First-principles data

At the r2SCAN level, FeCr3Hf2 [C2/m, no. 12] shows a net magnetization of 0.4 Bohr magnetons per atom.
At the r2SCAN level, VNb2B6 [R-3m, no. 166] shows a net magnetization of 0.0 Bohr magnetons per atom.
According to r2SCAN+U, Fe7MnCa3Sr5O24 [Cm, no. 8] has a net magnetization of 0.8 Bohr magnetons per atom.
According to r2SCAN+rVV10, PuScI6 [C2/m, no. 12] has a net magnetization of 0.0 Bohr magnetons per atom.
At the r2SCAN level, CaCoCrWSe6 [P1] (remark: the magnetic order is undecided) shows a net magnetization of 0.3 Bohr magnetons per atom.
According to r2SCAN, BaCuCO3F2 [Pbcm, no. 57] has a net magnetization of 0.1 Bohr magnetons per atom.
According to r2SCAN, TiMn2Sb [Fm-3m, no. 225] has a net magnetization of 1.3 Bohr magnetons per atom.
According to B3LYP, Cu8Zn15BeAl8S32 [I-4] has a net magnetization of 0.0 Bohr magnetons per atom.
According to r2SCAN+U+rVV10, Fe2NiCsCl8 [C2/m, no. 12] has a net magnetization of 0.6 Bohr magnetons per atom.
At the HSE06 level, the (11-20) surface plane of VMgN2 [R-3m, no. 166] (film thickness 7.2 Å) shows a net magnetization of 0.1 Bohr magnetons per atom.
At the r2SCAN+rVV10 level, Cr2AlTl2Te6 [C2/m, no. 12] shows a net magnetization of 0.5 Bohr magnetons per atom.
At the PBEsol level, DyIrSi3 [I4mm] (+1% uniaxial strain along [100]) shows a net magnetization of 0.9 Bohr magnetons per atom.